Within PBEsol+DMFT at 600 K with U = 7.8 eV and a fixed double counting, CaLaNi10 (P6/mmm) (u: 7.8, double counting: fixed, kelvin: 600) is found to have a relative DMFT spectral weight of the magnetic ions at the poorer gap edge (taken as 0 for no gap or a gap set by a wide band) of 0.0 %.
RhRu2MnSm2Si4 (No. 21) (double counting: fixed, kelvin: 600) was studied in PBEsol+DMFT at 600 K with a fixed double counting (remark: 4f levels left out), where its relative DMFT spectral weight of the magnetic ions at the poorer gap edge (taken as 0 for no gap or a gap set by a wide band) equals 0.0 %.
Within PBEsol+DMFT at 600 K, Sr2TiVO6 (P4/mmm) (double counting: following, kelvin: 600) is found to have a relative DMFT spectral weight of the magnetic ions at the poorer gap edge (taken as 0 for no gap or a gap set by a wide band) of 0.0 %.
Within PBEsol+DMFT at 600 K with a fixed double counting, CoNi3H (Pm-3m) (double counting: fixed, kelvin: 600) is found to have a relative DMFT spectral weight of the magnetic ions at the poorer gap edge (taken as 0 for no gap or a gap set by a wide band) of 0.0 % and a DMFT lasting moment m averaged over the Co sites of 1.6 Bohr magnetons.
B20 MnSi (double counting: fixed, kelvin: 600) was studied in PBEsol+DMFT at 600 K with a fixed double counting, where its relative DMFT spectral weight of the magnetic ions at the poorer gap edge (taken as 0 for no gap or a gap set by a wide band) equals 0.0 % and its DMFT lasting moment m averaged over the Mn sites equals 0.8 Bohr magnetons.
Within PBEsol+DMFT at 600 K with a fixed double counting, Cu2NiMn2 (No. 139) (double counting: fixed, kelvin: 600) is found to have a relative DMFT spectral weight of the magnetic ions at the poorer gap edge (taken as 0 for no gap or a gap set by a wide band) of 0.0 %.
Within PBEsol+DMFT at 600 K with a fixed double counting, PdNi2Se2 (No. 139) is found to have a relative DMFT spectral weight of the magnetic ions at the poorer gap edge (taken as 0 for no gap or a gap set by a wide band) of 0.0 %.
Within PBEsol+DMFT at 600 K, BaYMn2O5 (P4/mmm) (double counting: following, kelvin: 600) is found to have a relative DMFT spectral weight of the magnetic ions at the poorer gap edge (taken as 0 for no gap or a gap set by a wide band) of 0.0 % and a DMFT lasting moment m averaged over the Mn sites of 4.3 Bohr magnetons.
CoNiSe2 (No. 164) (double counting: fixed, kelvin: 600) was studied in PBEsol+DMFT at 600 K with a fixed double counting, where its relative DMFT spectral weight of the magnetic ions at the poorer gap edge (taken as 0 for no gap or a gap set by a wide band) equals 0.0 %.
Within PBEsol+DMFT at 600 K with a fixed double counting, Ni2RaSb2 (No. 12) is found to have a relative DMFT spectral weight of the magnetic ions at the poorer gap edge (taken as 0 for no gap or a gap set by a wide band) of 0.0 %.
TaMnCa2O6 (No. 11) was studied in PBEsol+DMFT at 600 K, where its relative DMFT spectral weight of the magnetic ions at the poorer gap edge (taken as 0 for no gap or a gap set by a wide band) equals 61 % and its DMFT lasting moment m averaged over the Mn sites equals 3.9 Bohr magnetons.
CrFeNi2 (P4/mmm) (j: 0.65, double counting: fixed, kelvin: 600) was studied in PBEsol+DMFT at 600 K with J = 0.65 eV and a fixed double counting, where its relative DMFT spectral weight of the magnetic ions at the poorer gap edge (taken as 0 for no gap or a gap set by a wide band) equals 0.0 %.